Computed values

Task: estimate the r²SCAN result for Hf2Ir3In2 (space group R-3m).
Answer: Hf 5d orbital occupancy per atom 2.9, occupied Hf 5d band center relative to the Fermi level -3.40 eV, Ir 5d orbital occupancy per atom 8.0, occupied Ir 5d band center relative to the Fermi level -3.16 eV, In 5s orbital occupancy per atom 1.1 and occupied In 5s band center relative to the Fermi level -6.57 eV

Q: What does PBEsol+DMFT give for the (110) surface of TiVZn4 (space group P4/mmm) (3.8 Å film)?
A: The max. long-lived d moment (PM state) is 1.311 μB, the maximum instantaneous local moment of a d shell is 2.369 μB and the quasiparticle mass enhancement factor m*/m_b is 2.098.

Task: estimate the r²SCAN result for the Sc-Co-Al compound ScCo3Al2 (space group #164).
Answer: magnetic moment per atom 0.00 μ_B/atom

Q: What does r²SCAN give for the Mg-Ni-Al compound Mg2Ni2Al (space group #139)?
A: The ρ_calc is 4.40 g/cm^3, the energy relative to competing phases is 31 meV/atom, the cohesive energy per atom is 3.60 eV/atom and the density of states at the Fermi energy is 0.48 per eV per atom.

Task: estimate the PBEsol result for NiGe2 (space group Pnnm).
Answer: mean density of states in a window of roughly ±0.2 eV centred on E_F 0.370 states/eV per atom, polycrystalline shear modulus in the Voigt-Reuss-Hill approximation 61.91 GPa, Hill-averaged Young's modulus 159.1 GPa, Drude plasma energy ħω_p averaged over directions 5.616 eV, mean ρ_0 × λ over crystal directions 11.63 10⁻¹⁶ Ω m² and Hill-averaged Poisson ratio 0.285

Task: estimate the r²SCAN result for the Ta-Cr-Co compound Ta2CrCo3 (space group #166).
Answer: mean Ta Bader volume 14.9 Å3, mean Cr Bader volume 11.1 Å3 and mean Co Bader volume 12.6 Å3

Q: What does MS0 give for La2YLuO6 (space group P-6m2)?
A: The ΔH_f is -3.47 eV/atom.

Q: What does HSE06 give for a (011) slab of C7H8BNO2 (space group #19) (terminated by H (out of CH2) over 2 H (out of CH3O), CH, CH, CHO (out of CH3O), 2 H, HO, C, C, CH (out of CH2) and CHB, from the bulk band edges)?
A: The CBM depth below vacuum is 1.88 eV.

Q: What does r2SCAN+rVV10 give for Fd-3m ZnCr2O4(100) on F-43m TiPtGe(100)?
A: The interfacial work of separation is 3.06 J m⁻², the shortest interatomic distance across the interface is 1.87 angstrom and the dipole-induced potential shift at the interface is 0.75 eV.

Q: What does r2SCAN+rVV10 give for ordered Cs0.5Rb0.5TlBr4 (space group #82)?
A: The hole effective mass m_h* in the (001) plane is 3.5 m_e and the hole effective mass along [001] is 50 m_e.

Q: What does r2SCAN+rVV10 give for a (0001) slab of ordered PbSb0.25P0.75 (space group #147)?
A: The valence band maximum below the vacuum level is 4.28 eV.

Q: What does r2SCAN+D3(BJ)-ATM give for ordered Cd0.8Zn0.2S0.8Te0.2 (space group #119)?
A: The average electron effective mass is 0.14 m_e.

Q: What does r²SCAN give for SiGa (space group I-4m2)?
A: The mean atomic volume is 16.8 Å^3/atom.

Q: What does r2SCAN shifted to the HSE06 gap give for the rubidium lithium cadmium oxide RbLiCdO2 (space group #12)?
A: The calculated energy difference ΔE (absorption onset minus band gap) is 0.08 eV, the direct absorption onset at α = 10 μm⁻¹ is 3.79 eV, the linear absorption coefficient (direct transitions, 589 nm) is 0.00 per μm and the ideal PCE at 0.5 μm absorber thickness (direct transitions only) is 8.2 %.

Q: What does r²SCAN give for the Y-Cu-Al compound Y6Cu2Al (space group #71)?
A: The modulus of rigidity is 27.2 GPa, the E is 70.3 GPa, the Poisson's ratio is 0.29, the ρ_calc is 4.86 g/cm^3, the bulk modulus of elasticity is 56.4 GPa and the universal elastic anisotropy index is 0.22.

Q: What does r²SCAN give for a (001) slab of scandium selenide Sc3Se (space group #63) (terminated by half a layer of ScSe over Sc)?
A: The out-of-plane displacement of outer scandium atoms (positive away from the slab centre) is -0.20 angstrom and the out-of-plane displacement of outer selenium atoms (positive away from the slab centre) is 0.00 angstrom.

Q: What does r²SCAN give for the Ca-Al-Sn compound Ca3AlSn2 (space group #62)?
A: The Al 3p orbital occupancy per atom is 2.6, the occupied Al 3p band center relative to the Fermi level is -2.85 eV, the Sn 5s orbital occupancy per atom is 1.5, the occupied Sn 5s band center relative to the Fermi level is -7.25 eV, the Sn 5p orbital occupancy per atom is 3.9 and the occupied Sn 5p band center relative to the Fermi level is -1.86 eV.

Task: estimate the r2SCAN+rVV10 result for Cd(In) in AsInS4 (space group #82) (substituted fraction x = 1/5) (remark: doubtful: the moment doesn't fit the electron count, so bands are partly filled on this k-mesh).
Answer: net spin magnetic moment per cell 0.703 μB and maximum local spin moment 0.061 μB

Q: What does r2SCAN with HSE06 band edges give for Si(Ge) in ordered BeGe0.5Si0.5As2 (space group #82) (under the most favorable growth conditions for the defect)?
A: The formation energy at the VBM for charge state 0 is 0.01 eV.

Q: What does r²SCAN give for a nearest-neighbor P(Si)–F(O) pair in HfO4Si (space group #141)?
A: The ε(2+/0) − E_v is 3.00 eV and the ε(0/4-) − E_v is 5.36 eV.

Q: What does r²SCAN give for the calcium nickel boride Ca2Ni21B6 (space group #225)?
A: The bulk modulus K is 201 GPa.

Task: estimate the r2SCAN+rVV10 shifted to the HSE06 gap result for C14H18Cl2N2Pd (space group #2).
Answer: RI (long-wavelength limit) 1.78, electronic dielectric constant 3.15, real part of the complex refractive index at 589 nm 1.81, birefringence in the long-wavelength limit 0.193, Δn(589 nm) 0.209 and Abbe number V_d 29

Task: estimate the HSE06 result for a nearest-neighbor H(i)–F(S) pair in molybdenite (MoS2) (space group #194) (remark: shallow levels aren't counted).
Answer: highest stable charge state 2 e and minimum stable defect charge q -1 e

Q: What does SevenNet-0 (machine-learned potential) give for the Mg-Pt-Cu compound Mg4PtCu3 (space group #123)?
A: The bulk modulus K is 82 GPa.